Computed values

Crystal & Symmetry & Theory & Result \\
\hline
orthorhombic In5AlAs4N2 & Pmm2, orthorhombic & SevenNet-l3i5 (machine-learned potential) & unit cell volume 268.7 Å³; number of formula units Z 1 \\
SnB2Te4 & I422 & DFT-PBEsol & unit cell volume 358.0 Å³; number of atoms in the cell 14; volume per atom 25.57 Å³ \\
hexagonal In3NTe3 & P-62m, hexagonal & DFT-PBEsol & unit cell volume 179.4 Å³; number of formula units Z 1 \\
tetragonal BiThTe & P4/nmm, tetragonal & optB86b-vdW & unit cell volume 186.0 Å³; number of formula units Z 2 \\
cuprostibite (dicopper antimonide) & - & MS-PBEl & unit cell volume (Z = 2) 95.33 Å³; volume per atom 15.89 Å³ \\
rhombohedral NaClF6 & R-3, rhombohedral & hybrid DFT (HSE06) & unit cell volume (hexagonal axes, 24 atoms) 320.3 Å³ \\
alpha-diniobium carbide & Pnma, orthorhombic & DFT (r2SCAN) & unit cell volume 169.0 Å³; number of formula units Z 4 \\
orthorhombic PdCoNi5AgIn4 & Pmm2, orthorhombic & SevenNet-0 (machine-learned potential) & unit cell volume 200.1 Å³; number of atoms in the cell 12 \\
La2PtTe & R-3m & HISS & unit cell volume (hexagonal axes, Z = 3) 375.4 Å³; volume per atom 31.28 Å³ \\
PbCu2O2 & C2/c & revPBE & unit cell volume (Z = 4) 329.0 Å³; volume per atom 16.45 Å³ \\
hexagonal Ce3TaO6Br3 & P6_3/m, hexagonal & r2SCAN+U & unit cell volume (26 atoms) 436.0 Å³ \\
rhombohedral WSSe & R3m, rhombohedral & PBE+D3(BJ) & unit cell volume (hexagonal axes) 166.2 Å³; number of formula units Z 3 \\
orthorhombic MnCu5 & Cmmm, orthorhombic & DFT (r2SCAN) & unit cell volume (12 atoms) 144.2 Å³; volume per atom 12.02 Å³ \\
KAgNa2Ti2O6 & C2 & DFT-PBEsol & unit cell volume 330.7 Å³; number of formula units Z 2 \\
tetragonal Tl3SrBr5 & P4_1, tetragonal & r2SCAN+rVV10 & unit cell volume (Z = 4) 1169 Å³; volume per atom 32.47 Å³ \\
triclinic Zn5HgTe6 & P1, triclinic & PET-OMAD-S (machine-learned potential) & unit cell volume 312.7 Å³; number of formula units Z 1; volume per atom 26.06 Å³ \\
orthorhombic ZrSe & Cmcm, orthorhombic & DFT (r2SCAN) & unit cell volume (Z = 4) 159.8 Å³ \\
Mg2RuSn & F-43m & DFT (r2SCAN) & unit cell volume (16 atoms) 277.8 Å³; volume per atom 17.36 Å³ \\
orthorhombic calcium hexafluorozirconate (CaZrF6) & Cmme, orthorhombic & DFT (r2SCAN) & unit cell volume 409.3 Å³; number of formula units Z 4; volume per atom 12.79 Å³ \\
monoclinic ordered Cs0.5K0.5ZnSb0.75P0.25 & Cm, monoclinic & PET-MAD-S 1.6 (machine-learned potential) & unit cell volume (24 atoms) 759.3 Å³ \\
monoclinic Ni2PdSn4 & C2/m, monoclinic & hybrid DFT (HSE06) & unit cell volume 265.2 Å³; number of formula units Z 2 \\
tetragonal TiVO4 & I-4m2, tetragonal & PET-OMat-S (machine-learned potential) & unit cell volume (12 atoms) 139.3 Å³ \\
orthorhombic TiV2Fe & Immm, orthorhombic & r2SCAN+rVV10 & unit cell volume 103.1 Å³; number of atoms in the cell 8; volume per atom 12.89 Å³ \\
Mo2S2SeTe & P3m1 & PBE+D3(BJ) & unit cell volume 116.0 Å³; number of atoms in the cell 6 \\